Computed values

Crystal  Symmetry  Case  Functional  Remark  Result
post-perovskite MgGeO3  Cmcm  +2% biaxial strain in the (010) plane  PET-MAD-S 1.6+D3(BJ) (machine-learned potential)  -  energy relative to the unstrained cell 10.28 meV/atom; mean in-plane stress, positive in tension 8.850 GPa
Ni2In3  P-3m1  +0.8% uniaxial strain along [11-20]  MACE-MPA-0 (machine-learned potential)  -  energy relative to the unstrained cell 0.384 meV/atom; uniaxial stress, positive in tension 0.843 GPa
L12 Pd3Sn  -  +0.75% isotropic strain within the (111) plane  PET-OMAD-S (machine-learned potential)  -  energy relative to the unstrained cell 1.482 meV/atom; mean in-plane stress, positive in tension 1.986 GPa
BaSr5SSe3Te2  Cm  -2.4% [100] uniaxial strain  SOGGA  -  energy relative to the unstrained cell 5.044 meV/atom; uniaxial stress, positive in tension -2.142 GPa
magnesium selenide (MgSe)  R3m  -1.6% [1-100] uniaxial strain  PET-MAD-S 1.6+D3(BJ) (machine-learned potential)  -  energy relative to the unstrained cell 1.031 meV/atom; uniaxial stress, positive in tension -0.761 GPa
CoNiCuSn2  P3m1  (11-20) biaxial strain, ε∥ = +2%, ε⊥ = 0  CHGNet 0.3.0 (machine-learned potential)  -  energy relative to the unstrained cell 9.066 meV/atom; mean in-plane stress, positive in tension 4.194 GPa
antiperovskite Sr3SnO  Pm-3m  +1.6% uniaxial strain along [001], other dimensions held  DFT-r2SCAN  -  energy relative to the unstrained cell 2.030 meV/atom; uniaxial stress, positive in tension 1.450 GPa
BaLaZnNbO6  P1  -3% [001] uniaxial strain  MACE-MPA-0 (machine-learned potential)  -  energy relative to the unstrained cell 5.363 meV/atom; uniaxial stress, positive in tension -3.996 GPa
CaO2  C2/c  +2% uniaxial strain along [010]  DFT-PBEsol  -  energy relative to the unstrained cell 1.933 meV/atom; uniaxial stress, positive in tension 2.553 GPa
HgZnSTe  I212121  -0.75% [001] uniaxial strain  DFT-r2SCAN  -  energy relative to the unstrained cell 0.161 meV/atom; uniaxial stress, positive in tension -0.256 GPa
delafossite CuAlO2  R-3m  +1.6% uniaxial strain along [11-20]  r²SCAN+D4  -  energy relative to the unstrained cell 2.236 meV/atom; uniaxial stress, positive in tension 4.499 GPa
CaEuFe4Si4  Cmmm  -3% isotropic strain within the (010) plane  DFT-HSE06  doubtful  energy relative to the unstrained cell 15.09 meV/atom; mean in-plane stress, positive in tension -4.828 GPa